Simulation summary

Calculations on PtLiCsF6 (space group P312) with PBEsol yield a lowest optical-branch frequency at the BZ center (negative for an imaginary mode) of 45.84 cm-1.
With r2SCAN, we obtain for Zn2MnRa2As2O2 (space group I4/mmm) a ΔEf of -1.5 eV per atom.
Experiment gives HfSi (Pnma) a formation enthalpy of -34 kcal/mol (298 K, listed as formation energy). With r2SCAN, we obtain for HfSi (space group Cmcm) a ΔEf of -0.9 eV per atom.
Calculations on electron carriers in BiSr4AsO (space group I4mm) with r2SCAN + SOC yield a Seebeck coefficient S at T = 900 K and doping concentration 1e+18 cm⁻³ of -514 μV/K, a Seebeck coefficient S at T = 900 K and doping concentration 1e+19 cm⁻³ of -324 μV/K and a Seebeck coefficient S at T = 900 K and doping concentration 1e+20 cm⁻³ of -157 μV/K.
Calculations on CuCaP (space group P-6m2) with r2SCAN yield a ΔEf of -1.0 eV per atom.
Calculations on C7H10N2O6 (space group C2/c) with r2SCAN+rVV10 yield a number of 2p electrons per nitrogen atom in filled states of 3.7 and a VBM-referenced center of mass of the occupied N 2p partial DOS of -4.88 eV.
Calculations on Pt2B (space group Pnnm) (at 16 GPa) with mBEEF yield a D(E) averaged from about 0.2 eV below to about 0.2 eV above EF of 0.239 states/eV per atom.
With r2SCAN, we obtain for TmAlGe (space group Cmcm) a Ge NQCC (absolute value) of 28.3 MHz and a highest nuclear quadrupole resonance frequency of germanium of 4.68 MHz.
Calculations on Co2Mn2Hf3 (space group C2/m) with PBEsol yield a ΔEf of 0.1 eV per atom.
Calculations on MnY4OS6 (space group P63mc) with r2SCAN and HSE06 yield an electronic dielectric constant of 6.46, a vibrational part of the static dielectric constant of 14.3, a real part of the refractive index of 2.54, a birefringence magnitude of 0.036, a sub-bandgap reflectance of 0.190 and a clamped-ion polarisability of 36.1 Å³ per formula unit.
Calculations on the point defect N(i) in Hf3O3N2 (space group Cm) (in the growth that favours it most) with r2SCAN with HSE06 band edges (remark: further charges may be stable) yield a midgap formation energy of 2.55 eV.
With HSE06, we obtain for CdRb2Cl3F (space group Immm) a theoretical Eg^dir of 5.38 eV and a theoretical fundamental gap including spin–orbit effects of 4.98 eV.
With r2SCAN+rVV10, we obtain for C14H12BF2NO2 (space group Cc) an atomic volume of 9 Å³/atom.
With PBEsol, we obtain for the point defect V(Al) (q = 0) (site 2 of 2) in AlGaSb2 (space group R3m) (32-atom cell, from the pure elements) (remark: doubtful) a formation enthalpy of 2.1 eV.
With HSE06, we obtain for the point defect Nb(Hf) in amorphous La0.1818Hf0.1818O0.6364 (mean over sites) (remark: this method failed its lab check; a learned potential made the glass) a Hubbard correlation energy U_eff of the center with charge 0 of 0.64 eV.
With HSE06, we obtain for CuAuCa2P2 (space group P-6m2) a bulk modulus of 75 GPa.
Calculations on RhSbSe4 (space group C2/m) with r2SCAN+rVV10 yield a one-dimensional rms displacement of Rh atoms at 0 K of 0.033 Å, a one-dimensional rms displacement of Sb atoms at 0 K of 0.036 Å and a one-dimensional rms displacement of Se atoms at 0 K of 0.040 Å.
With r2SCAN, we obtain for InPd7Te2 (space group I4/mmm) a number of 5s electrons per tellurium atom in filled states of 1.7, a DOS-weighted average of E − EF over occupied Te 5s states of -12.83 eV, a number of 5p electrons per tellurium atom in filled states of 4.1 and a DOS-weighted average of E − EF over occupied Te 5p states of -4.81 eV.
Calculations on KYB4H16 (space group Cmcm) with r2SCAN yield an energy spacing of the two uppermost valence bands of 0.01 eV.
Calculations on Si2O3Cl2 (space group R-3) with r2SCAN+rVV10 yield a ρ of 2.16 g cm⁻³.
Calculations on Ga4LaSr2 (space group Immm) with r2SCAN yield a worst-axis resistivity scaling figure of merit ρ0 × λ of 113 ×10⁻¹⁶ Ω m².
Calculations on TeS (space group C2) with r2SCAN+D3(BJ) yield a ρ of 4.569 g cm⁻³, a ⟨dNN⟩ of 2.447 Å, a unit-cell edge length a of 12.81 Å, a cell parameter along the b axis of 4.450 Å, a c of 7.545 Å and a lattice angle β of the conventional cell of 126.0 degrees.
With r2SCAN, we obtain for In3V4Ta2C3 (space group C2/c) a dNN(V–C) of 2.04 Å, a dNN(Ta–C) of 2.12 Å and a dNN(V–In) of 2.95 Å.
Calculations on Au2MgSrLi (space group I-4m2) with r2SCAN yield a N(EF) with SOC of 0.38 per eV per atom.